Compound  Space group  Theory  Result
tetragonal Ga$_{3}$NP$_{2}$  I$\bar{4}$m2, no. 119  GGA-PBEsol  unit cell volume 202.0 Å³; number of atoms in the cell 12
trigonal Hg$_{4}$Zn$_{4}$Se$_{7}$Te  P3m1, no. 156  GGA-PBEsol  unit cell volume 419.4 Å³; number of formula units Z 1
trigonal Ga$_{2}$AlN$_{3}$  P3m1, no. 156  PET-MAD-S 1.6+D3(BJ) (machine-learned potential)  unit cell volume 65.77 Å³; number of atoms in the cell 6; volume per atom 10.96 Å³
Heusler LiAg$_{2}$Sn  -  GGA-PBE  unit cell volume 298.5 Å³; number of formula units Z 4; volume per atom 18.66 Å³
monoclinic La$_{3}$Al$_{4}$Ge$_{4}$  C2/m, no. 12  r²SCAN  unit cell volume (Z = 2) 497.4 Å³; volume per atom 22.61 Å³
triclinic Cu$_{3}$MoO$_{6}$  P$\bar{1}$, no. 2  r²SCAN  unit cell volume (Z = 2) 243.0 Å³
K3TiV2O8  C2/m  r²SCAN+U  unit cell volume (28 atoms) 413.0 Å³
Li2NiAl  F-43m  r²SCAN  unit cell volume 203.4 Å³; number of atoms in the cell 16; volume per atom 12.71 Å³
tetragonal ZnNiPCl  I$\bar{4}$m2, no. 119  MACE-MPA-0 (machine-learned potential)  unit cell volume 273.2 Å³; number of formula units Z 4
monoclinic InCuSnS$_{3}$  P2$_{1}$/m, no. 11  r²SCAN  unit cell volume (Z = 2) 251.1 Å³; volume per atom 20.92 Å³
Ge4STeSe2  Pm  r²SCAN+rVV10  unit cell volume 194.9 Å³; number of formula units Z 1
GaInNSb  P4/mmm  PET-OMat-S (machine-learned potential)  unit cell volume (4 atoms) 76.15 Å³
BiSbTeS2  Pnma  r²SCAN+rVV10  unit cell volume (20 atoms) 596.8 Å³; volume per atom 29.84 Å³
tetragonal SrPdGaSi$_{2}$  I$\bar{4}$m2, no. 119  r²SCAN  unit cell volume 186.9 Å³; number of formula units Z 2
triclinic MgCdSn$_{2}$P$_{2}$As$_{2}$  P1, no. 1  r²SCAN  unit cell volume 212.6 Å³; number of formula units Z 1; volume per atom 26.58 Å³
monoclinic MgSiO$_{3}$ (magnesium metasilicate)  C2/m, no. 12  GGA-PBEsol  unit cell volume (Z = 4) 201.5 Å³; volume per atom 10.08 Å³